La4Rh2Br3 in P-3m1 / r2SCAN+rVV10 / net magnetic moment: 0.00 μB per formula unit
BiSb2Te3 in P-3m1 / r2SCAN+rVV10 / net magnetic moment: 0.00 μB per formula unit
Ta3SiO6 in R-3m, rhombohedral / r2SCAN / net magnetic moment: 0.00 μB per formula unit
AlPt2Lu in P63/mmc, hexagonal / r2SCAN / net magnetic moment: 0.00 μB per formula unit
MnP2O6 in I-42m, tetragonal / r2SCAN / net magnetic moment: 0.00 μB per formula unit
Be8Se9 in Cm, monoclinic / r2SCAN+rVV10 / net magnetic moment: 0.00 μB per formula unit
Ta3IrIn3Bi8AsO28 in P1, triclinic / HSE06 / net magnetic moment: 0.00 μB per formula unit
SnCsF3 in R3m, rhombohedral / r2SCAN+rVV10 / net magnetic moment: 0.00 μB per formula unit